Computed values

Ga$_3$Zn$_3$Cu$_2$ in R32 by DFT (LDA) => cell volume (hexagonal axes, Z = 3) 327.2 Å³
Zn$_2$CdS$_2$Se in Imm2 by DFT-r2SCAN => unit cell volume (12 atoms) 267.9 Å³
PbSrNa$_2$Br$_6$ in R3 by r²SCAN+SOC => conventional cell volume (hexagonal axes) 1008 Å³, number of atoms in the cell 30
GaRe$_5$ in Cmmm by DFT-PBEsol => cell volume V (12 atoms) 174.2 Å³